First-principles data

Compound; Space group; Case; Method; Remark; ΔHf [eV/atom]
orthorhombic Y2PdZn5; #63; -; r2SCAN; -; -0.5
trigonal Sn4W7S14Cl8; #143; -; r2SCAN+rVV10; -; -1.0
trigonal In2ZrBr6; #164; -; LDA; -; -1.3
BaSr(O2)2; C2/m; -; r2SCAN; -; -2.1
LiNpF6; Fm-3m; -; r2SCAN; -; -3.5
Sr2Mg2ZnHg3Si4; Cm; Cm order with 50% unlike pairs; PBEsol; -; -0.2
orthorhombic Ag2AlF5; #63; -; r2SCAN; -; -2.5
tetragonal LaNi2GaAs; #129; -; r2SCAN; -; -0.8
orthorhombic MnCuAs; #62; -; r2SCAN; -; -0.2
ScZrP2; R-3m; -; MACE-MPA-0 (machine-learned potential); -; -1.5
Na2CuP; Cmcm; -; r2SCAN; -; -0.5
triclinic ordered CdGe0.5Si0.5As1.5P0.5; #1; -; r2SCAN; -; -0.2
cubic Ti2PdAg; #225; -; r2SCAN; -; -0.2
Hf2TaMo3; P4mm; -; TM; -; -0.1
hexagonal HfTe2; #186; -; rVV10; -; -0.8
Sr2Cd2P3; C2/m; -; r2SCAN; -; -0.9
tetragonal NiPdZn2; #123; -; r2SCAN; -; -0.4
CePdSb; P63/mmc; -; r2SCAN; -; -1.2
monoclinic Be2Ti3O8; #12; -; r2SCANh; -; -3.1
orthorhombic ordered Hf0.75Zr0.25TiAs; #38; -; PBEsol; -; -1.0
rhombohedral SrNiRhCu; #160; -; r2SCAN; -; -0.1
tetragonal CaAs2O6; #136; -; r2SCAN; -; -1.6
cubic ScIr3B; #221; -; PBEsol; -; -0.6
orthorhombic ordered Na0.5Rb0.5O; #44; -; WC; doubtful: it includes the strain energy of another functional's geometry; -1.0